Calculated properties

Compound & Symmetry & System & Theory & Result & measured \\
\hline
HgAs$_2$ & C2/m & - & r2SCAN+rVV10 & plasma frequency 2.43 eV; rms Fermi velocity 7.35 ×10⁵ m/s; resistivity times mean free path 65.6 ×10⁻¹⁶ Ω m²; lowest plasma frequency 1.86 eV; highest plasma frequency 3.25 eV; resistivity times mean free path along best axis 39.4 ×10⁻¹⁶ Ω m² & - \\
Ba$_4$GeSb & C2/c & - & r²SCAN & net moment 0.1 μB/atom & - \\
AlSb & - & on the r2SCAN+rVV10 structure & diffusion Monte Carlo & cohesive energy 3.36 eV per atom & cohesive energy = 3.6 eV per atom (enthalpy of atomisation) \\
BaAg$_2$GaAl & Imm2 & - & r²SCAN & field gradient Vzz (Ba) -3.15 ×10²¹ V/m²; field gradient's asymmetry (Ba) 0.57; quadrupole coupling size (Ba) 17.9 MHz; highest NQR line (Ba) 9.45 MHz; field gradient Vzz (Ga) -4.27 ×10²¹ V/m²; field gradient's asymmetry (Ga) 0.04 & - \\